Computed values

| Crystal | Symmetry | Functional | Result |
|---|---|---|---|
| ordered Cd0.5Zn0.5S0.5Se0.5 | P3m1 | Stillinger-Weber (force field) | unit cell volume (4 atoms) 94.39 Å³ |
| Zn3S2Se | R3m | DFT (r2SCAN) | unit cell volume (hexagonal axes) 370.6 Å³; number of atoms in the cell 18 |
| Ir6TeS3 | R3 | DFT (PBEsol) | unit cell volume (hexagonal axes) 500.2 Å³; number of formula units Z 3; volume per atom 16.67 Å³ |
| Ta5Nb3 | Im-3m | rev-vdW-DF2 | conventional cell volume 286.7 Å³; number of formula units Z 2; volume per atom 17.92 Å³ |
| AgNi | P4/mmm | CHGNet 0.3.0 (machine-learned potential) | unit cell volume 28.88 Å³; number of formula units Z 1 |
| ZrZnGe2 | P4/mmm | DFT (r2SCAN) | cell volume 69.16 Å³; number of atoms in the cell 4 |
| Ca2Pd3AgIn4 | P-4m2 | DFT (r2SCAN) | conventional cell volume 225.8 Å³; number of atoms in the cell 10; volume per atom 22.58 Å³ |
| Pd4PtSe | C2/m | MACE-MPA-0 (machine-learned potential) | cell volume V (12 atoms) 189.0 Å³ |